Calculated properties

formula, symmetry, case, method, result
Pmc21 ScAlN2(010) [wurtzite (10-10)] on P42/nmc ZrO2(001), -, -, r2SCAN+rVV10, work of separation 2.07 J/m²; shortest distance across 2.06 Å; interface dipole -1.94 eV
tetragonal TaNi6Zn, P4/mmm, -, DFT (r2SCAN), interband ε2 (3 eV) 17; interband ε2 (5 eV) 8.2
orthorhombic La2NiC4, Ibam, -, DFT (r2SCAN), energy of formation -0.27 eV/atom
Ni4N, Pm-3m, -1.6% biaxial strain in the (001) plane, PBEsol+DMFT, largest lasting moment of a d shell in the paramagnet 0.783 μB; largest instantaneous moment of a d shell 1.067 μB